CaInSn2Te4 [P2/m] by r²SCAN+rVV10 -> unit cell volume 253.1 Å³, number of atoms in the cell 8
Ba4In7AlTe16 [Pm] by r²SCAN+rVV10 -> unit cell volume 1052 Å³, number of formula units Z 1
CaAgAs [P63/mmc] by PBE -> cell volume 138.6 Å³, number of formula units Z 2, volume per atom 23.10 Å³
TaReS4 [P-6m2] by PBE+D3(BJ) -> conventional cell volume 107.3 Å³, number of atoms in the cell 6
BaSrHfTiO6 [Pmm2] by r²SCAN+D3(BJ) -> cell volume V (10 atoms) 132.9 Å³, volume per atom 13.29 Å³
Rh2FeSn [I4/mmm] by B3LYP -> unit cell volume 124.5 Å³, number of atoms in the cell 8
La2Th3N5 [I4/mmm] by r²SCAN+rVV10 -> cell volume 351.8 Å³, number of atoms in the cell 20, volume per atom 17.59 Å³
Pt2Cu5Ag [I4/mmm] by PET-OMAD-S (machine-learned potential) -> cell volume V (16 atoms) 207.8 Å³
Y2CoRu3 [R-3m] by r2SCAN -> unit cell volume (hexagonal axes, Z = 3) 308.7 Å³, volume per atom 17.15 Å³
Pd2Te3 [R-3m] by r2SCAN -> unit cell volume (hexagonal axes, 30 atoms) 725.1 Å³
TaNbRe2 [P2/m] by PBE -> volume of the conventional unit cell (4 atoms) 65.29 Å³
ZrTiSi2 [Pmc21] by SevenNet-l3i5 (machine-learned potential) -> cell volume 132.4 Å³, number of atoms in the cell 8, volume per atom 16.55 Å³
HfNb3Se8 [Cmmm] by MACE-MPA-0 (machine-learned potential) -> cell volume 588.1 Å³, number of atoms in the cell 24
Si3Ge2Sn [I-4m2] by GFN1-xTB (tight binding) -> volume of the unit cell (Z = 2) 288.9 Å³
Sr2CeZnS5 [Cmc21] by r2SCAN -> volume of the conventional unit cell 873.0 Å³, number of formula units Z 4, volume per atom 24.25 Å³
Co2AgCu3Al2 [R3m] by PBEsol -> volume of the conventional unit cell (hexagonal axes, Z = 3) 295.2 Å³
AlGa3O6 [Pm] by MACE-MPA-0+D3(BJ) (machine-learned potential) -> unit cell volume 101.4 Å³, number of formula units Z 1
Ho3Rh9Sn3Si2 [P-62m] by r2SCAN -> unit-cell volume (Z = 1) 284.4 Å³
CsRb2At3 [P-3m1] by LDA -> unit-cell volume 305.1 Å³, number of formula units Z 1
Sc2O2Se [I4/mmm] by SevenNet-0 (machine-learned potential) -> volume of the conventional unit cell (Z = 2) 149.8 Å³
Sn8PbGe [P4/m] by PBEsol -> unit cell volume (Z = 1) 261.0 Å³
Ni4GaGe3 [Pmc21] by r2SCAN -> unit cell volume (16 atoms) 211.7 Å³
In2TeSe [Cm] by PBE+D3(BJ) -> volume of the unit cell 777.1 Å³, number of formula units Z 6, volume per atom 32.38 Å³
SnSSe [I41md] by r2SCAN -> cell volume 610.4 Å³, number of atoms in the cell 24
Zr6CrTe2 [P-62m] by r2SCAN -> unit cell volume (9 atoms) 196.3 Å³
BaAl [Imma] by PBEsol -> unit-cell volume 253.0 Å³, number of formula units Z 4, volume per atom 31.62 Å³
rhombohedral trinickel diselenide [R32] by r²SCAN+rVV10 -> unit cell volume (hexagonal axes, Z = 3) 219.9 Å³
NiPt [P4/mmm] by r2SCAN -> conventional cell volume 420.2 Å³, number of atoms in the cell 32
MgScCuZn [P-43m] by PBEsol -> volume of the unit cell (Z = 4) 267.6 Å³
Ge2S [Cmcm] by r²SCAN+D4 -> cell volume V 277.8 Å³, number of formula units Z 4, volume per atom 23.15 Å³
Li3MgTaO5 [P-1] by r2SCAN -> cell volume V 185.4 Å³, number of formula units Z 2
Mg3BiN [P63/mmc] by r2SCAN -> unit-cell volume 1031 Å³, number of formula units Z 12, volume per atom 17.19 Å³